Computed values

1. Te₃SeO₁₂ (P2): MACE-MPA-0 (machine-learned potential) formation enthalpy -0.84 eV/atom
2. Hg2SnSiAs4 (I-4): r²SCAN+rVV10 F_vib(50 K) 28 meV atom⁻¹, F_vib(100 K) 21 meV atom⁻¹, F_vib(200 K) -5 meV atom⁻¹, F_vib(298 K) -41 meV atom⁻¹, F_vib(600 K) -195 meV atom⁻¹, F_vib(1000 K) -458 meV atom⁻¹
3. Zn₂HgMgS₄ (I4̄2m), temperature: 300, mass of: Hg, mass: 65.4: Boltzmann equation in the hybrid HSE06, with Hg's mass set to 65.4 HSE06 Boltzmann-transport mean phonon thermal conductivity at 300 K with mass substitution on one element 7.51 W/m·K, largest eigenvalue of the κ_l tensor at 300 K (Peierls–Boltzmann equation, HSE06, mass of one species rescaled) 7.88 W/m·K, smallest eigenvalue of κ_lat (HSE06, phonon BTE, T = 300 K, one element's mass altered) 6.77 W/m·K, ratio of maximum to minimum directional lattice thermal conductivity at 300 K from the Boltzmann transport equation with HSE06 and a modified atomic mass for one element 1.16, average isotopically pure lattice thermal conductivity at 300 K (BTE, HSE06, atomic mass of one element changed) 7.62 W/m·K, average phonon linewidth-to-frequency ratio at 300 K from the HSE06 Boltzmann transport equation with the mass of one element altered 2.06 %
4. Al₂MgO₄ spinel, uniaxially strained by -3% along [111]: GGA-PBEsol lowest zone-center optical phonon frequency (negative if imaginary) 248.7 cm^-1, average κ_L at 300 K 37.14 W/m·K, lattice contribution to the thermal conductivity normal to the c axis at 300 K 36.29 W/m·K, lattice contribution to the c-axis thermal conductivity at 300 K 38.83 W/m·K, orientation-averaged phonon thermal conductivity at 300 K for isotopically pure material 37.58 W/m·K [observed: unstrained Al2MgO4 (Fd-3m): thermal conductivity = 15 W/(m K) (ceramic); unstrained Al2MgO4 (spinel, Fd-3m): thermal conductivity = 15.1 W/(m K) (ceramic)]
5. Co₈La₃SrP₈ (P4/mmm): r²SCAN g(E_F) 0.54 per eV per atom
6. CeNaS₂ (R3̄m): AM05 largest atomic spin magnetic moment 0.917 μB
7. ZrLaSbO₆ (P312), point defect N(O), dopant: N, 5.56%: TPSSh calculated largest E_g near the Fermi energy 2.223 eV, calculated occupied-unoccupied gap 2.223 eV, net spin magnetic moment per cell 1 μB, largest atomic spin magnetic moment 0.573 μB
8. InLaO₃ (P6₃cm): r²SCAN hull distance 25 meV atom⁻¹, cohesive energy (E_coh) 5.74 eV/atom, ρ_calc 6.39 g/cc
9. C4H6Cl2CuN2O2 (Pc): r²SCAN+rVV10 mean Cu Bader volume 11.1 Å^3, mean C Bader volume 8.4 Å^3, mean O Bader volume 15.9 Å^3, mean N Bader volume 12.3 Å^3, mean H Bader volume 3.6 Å^3, mean Cl Bader volume 28.5 Å^3
10. K2CeAcTe4 (P2/m): r²SCAN+rVV10 Ac 5f orbital occupancy per atom 0.4, Ac 5f-band center vs. VBM (occupied states) -2.56 eV, Te 5s orbital occupancy per atom 1.7, Te 5s-band center vs. VBM (occupied states) -10.29 eV, Te 5p orbital occupancy per atom 4.8, Te 5p-band center vs. VBM (occupied states) -1.90 eV
11. InRh₂Si (012) (Pmmn): r²SCAN work function 4.43 eV
12. Ga₂Fe₈Sc₆B₃₂O (Cm), treated as non-magnetic: r²SCAN ρ_calc 4.78 g/cc, cohesive energy (E_coh) 5.86 eV/atom, electronic DOS g(E_F) 0.267 per eV per atom
13. La2Zn2In3 (Cmcm): r²SCAN ε_2^inter(3 eV) 11, ε_2^inter(5 eV) 7.4
14. Bi2Mo2O9 (P21/c): HSE06+D3 (remark: D3 may have made this false) formation enthalpy -1.67 eV/atom
15. AgPt2S3 (P-3m1): r²SCAN m_h* (ab plane) 0.69 m_0, effective mass of holes in the c direction 1.0 m_0
16. WMnO₄ (P2₁/c): r²SCAN+U main component V_zz of the EFG tensor at Mn 5.28 ×10²¹ V/m², asymmetry parameter η of the Mn EFG tensor 0.55, Mn NQCC (absolute value) 42.1 MHz, highest-frequency Mn NQR line 12.0 MHz, main component V_zz of the EFG tensor at W -46.8 ×10²¹ V/m², asymmetry parameter η of the W EFG tensor 0.27
17. SnGe₂Si (I4̄2d): r²SCAN largest longitudinal component of the piezoelectric stress tensor in any direction 0.01 C/m², maximum longitudinal piezoelectric coefficient d_33* 0.1 pC/N, largest shear component of the piezoelectric strain tensor 0.6 pC/N, unsigned hydrostatic piezo coefficient d_h 0.0 pC/N, longitudinal piezoelectric g constant maximised over direction 0.7 mV m/N, (k_t²)_max 0.0 %
18. AlTiHfN (P6₃mc), spin-orbit: if heavy: Ziman's formula (on r²SCAN's electron-phonon coupling, with PBEsol's spin-orbit correction) temperature coefficient of the phonon-limited resistivity at 300 K (r2SCAN, with any spin-orbit correction) 0.423 % per K
19. pyrite-type MgTe₂, temperature: 600 K: r²SCAN+rVV10 ω at 50% κ_ph accumulation (100 nm grains) 55 cm^-1, ω at 90% κ_ph accumulation (100 nm grains) 85 cm^-1
20. NaZnO₃H₃ (P4₂bc): r²SCAN hull distance 0.0 meV atom⁻¹, cohesive energy (E_coh) 3.63 eV/atom, ρ_calc 3.05 g/cc
21. MnSrF₅ (C2/c): r²SCAN + spin-orbit coupling magnetocrystalline anisotropy energy per unit volume 0.58 MJ/m³, anisotropy energy E_ani 0.36 meV per magnetic atom
22. TaS₄ (C2/c): r²SCAN + spin-orbit coupling (remark: The undoped crystal's own electrons and holes change the coefficient by 10 μV/K or more up to 10¹⁸ per cm³ at 600 K and up to 10¹⁹ at 900 K, and the second set's often at heavier doping and lower temperature too. Those values hang on the gap, and on giving electrons and holes the same relaxation time. r2SCAN usually makes a gap too narrow. HSE06 gives these bands a gap of 1.29 eV) electrical conductivity per relaxation time σ/τ of the undoped material in its most conductive direction at 600 K 0.030 ×10¹⁸ per Ω m s, electrical conductivity per relaxation time σ/τ of the undoped material in its most conductive direction at 900 K 0.46 ×10¹⁸ per Ω m s, σ/τ (no doping, second principal direction, T = 600 K) 0.030 ×10¹⁸ per Ω m s, σ/τ (no doping, second principal direction, T = 900 K) 0.43 ×10¹⁸ per Ω m s, undoped conductivity-to-relaxation-time ratio in the third most conductive principal direction at 600 K 0.0037 ×10¹⁸ per Ω m s, undoped conductivity-to-relaxation-time ratio in the third most conductive principal direction at 900 K 0.046 ×10¹⁸ per Ω m s
23. BiAlO₃ (C2/m): MS1 calculated band gap 2.56 eV
24. BeTe (110) (F4̄3m) on a Ge (110) (Fd3̄m) substrate: HSE (remark: this method missed its lab check) CBO (BeTe − Ge) 0.73 eV
25. Al₄C₂SeS (I4̄): r²SCAN mean phonon frequency ⟨ω⟩ for Al atoms 338 cm^-1, mean phonon frequency ⟨ω⟩ for C atoms 629 cm^-1, mean phonon frequency ⟨ω⟩ for Se atoms 177 cm^-1, mean phonon frequency ⟨ω⟩ for S atoms 271 cm^-1
26. Be₁₇Ru₃ (Im3̄): r²SCAN Drude plasma frequency 1.64 eV, RMS Fermi velocity 2.55 ×10⁵ m/s, interconnect figure of merit ρλ 48.5 ×10⁻¹⁶ Ω m²
27. Sn₂Ag₂Sc₂La (R3̄m): r²SCAN CIE L* 75, CIELAB a* (+ red, − green) 1, b* 2, CIELAB chroma 3
28. amorphous 22In₂O₃-43.9ZnO-34.1GeO₂ (mol%): r²SCAN (remark: a learned potential made the glass) static k value 13.027
29. UCs₂OBr₅ (I4mm): r²SCAN+U largest local spin moment inside an integration sphere 0.80 μB
30. C2H5ClN6PbS (P21/c): r²SCAN+rVV10 ratio of bulk to shear moduli (K/G) 2.82, longitudinal sound velocity 3.36 km s⁻¹, sound velocity v_T (shear mode) 1.65 km s⁻¹, v_m 1.85 km s⁻¹, Debye temperature (Θ_D) 241 K, minimal lattice thermal conductivity (k_min) 0.71 W/m·K
31. Zr₄O₅N₂ (I4cm), temperature: 300 K: r²SCAN frequency at which the normalised accumulated lattice thermal conductivity reaches 50% 57 cm^-1, frequency at which the normalised accumulated lattice thermal conductivity reaches 90% 165 cm^-1
32. Sn₂ZnAu₆ (Cmmm): r²SCAN calculated E_gap with SO coupling 0.00 eV